Computed values

Compound & Space group & Theory & Remark & Result \\
\hline
hexagonal La$_2$In$_2$Bi & P6$_3$/mmc, No. 194 & r2SCAN+rVV10 & - & magnetic moment per formula unit 0.00 μB \\
RbAuC4 & Fmmm & r2SCAN+rVV10 & - & net moment per formula unit 0.00 μB \\
orthorhombic Sr$_4$CuGa$_3$ & Pmm2, No. 25 & r²SCAN & - & net magnetic moment 0.00 μB per formula unit \\
rhombohedral Mg$_6$Al$_7$ & R$\bar{3}$m, No. 166 & r²SCAN & - & total spin moment 0.00 μB/formula unit \\
monoclinic Cu$_2$MgSiSeS$_3$ & Cm, No. 8 & HSE & - & magnetic moment 0.00 μB per formula unit \\
monoclinic Bi$_{25}$VO$_{40}$ & C2, No. 5 & r²SCAN & - & total magnetic moment 0.00 μB/formula unit \\
FeI4 & I-42m & HSE06+D3(BJ) & doubtful: it relaxed to a cell whose proportions differ from the given one's by over 8%; another spin order may be lower & total spin moment per formula unit 4.01 μB \\
hexagonal Gd$_5$Si$_3$ & P6$_3$/mcm, No. 193 & r2SCAN+rVV10 & - & magnetic moment 38.01 μB/formula unit \\